First-principles data

compound; symmetry; theory; remark; result
beta-LiAsSe2; -; DFT (r2SCAN); -; "mean force-constant self-term for Li 17 N/m; mean force-constant self-term for As 146 N/m; mean force-constant self-term for Se 92 N/m"
UBC; Cmcm; hybrid DFT (HSE06); doubtful: it includes the strain energy of another functional's geometry; ΔEf -0.57 eV per atom
double perovskite Ba2ScNbO6; -; DFT-PBEsol; -; wavenumber of the lowest-lying optical phonon at the Brillouin zone centre (negative if imaginary) 81.81 cm^-1
melt-quenched amorphous IZO (In:Zn = 56:44); -; r2SCAN+rVV10; a learned potential made the glass; "300 K min. thermal conductivity (Cahill-Pohl) 0.89 W m⁻¹ K⁻¹; high-temperature limit of the Cahill-Pohl minimum thermal conductivity 0.99 W m⁻¹ K⁻¹; longitudinal sound velocity 4.98 km/s; shear sound velocity 2.43 km/s"
orthorhombic HfTa2Mo; Immm; DFT (r2SCAN); -; "interband imaginary permittivity ε″ at 3 eV 17; interband imaginary permittivity ε″ at 5 eV 14"
cubic NaGdCu6O8; Pm-3; DFT (r2SCAN); -; magnetic moment per atom 0.00 μB/atom
tetragonal Ba2UPuO6; I4/m; r2SCAN+U shifted to the HSE06 gap; -; "refractive index extrapolated to infinite wavelength 2.11; ion-clamped dielectric constant 4.47; refractive index n (λ = 589 nm) 2.24; birefringence in the long-wavelength limit 0.055; birefringence value (Δn) at λ = 589 nm 0.087; optical absorption edge at 1 μm⁻¹ (direct transitions only) 2.73 eV"
monoclinic Y4Mg5In; C2/m; DFT (r2SCAN); -; "second-order elastic constant C11 81.2 GPa; second-order elastic constant C12 35.8 GPa; second-order elastic constant C13 29.0 GPa; second-order elastic constant C22 98.4 GPa; second-order elastic constant C23 5.3 GPa; second-order elastic constant C33 95.9 GPa"
tetragonal TiCuGeSi; P4/nmm; SevenNet-l3i5 (machine-learned potential); without LO-TO splitting; highest Γ-point phonon frequency 315 cm^-1
tetragonal Y5Ga2Al; I4/mcm; DFT (r2SCAN); -; "G-modulus 38.5 GPa; elastic modulus (E) 95.4 GPa; Poisson coefficient 0.24; D_calc 4.80 g/cm³; K 60.5 GPa; universal anisotropy index A^U 0.46"
VMoC; Pca21; DFT (r2SCAN); -; atomic volume 11.6 Å³/atom
trigonal AgZnScCl6; P-31c; r2SCAN shifted to the HSE06 gap; -; "optical absorption edge at 1 μm⁻¹ (direct transitions only) 4.50 eV; calculated excess of the optical onset over the energy gap 0.07 eV; optical absorption edge at 10 μm⁻¹ (direct transitions only) 4.74 eV; α_dir(589 nm) 0.00 per μm; ideal solar conversion efficiency of a 0.5 micron thick PV cell without phonon-assisted absorption 0.0 %"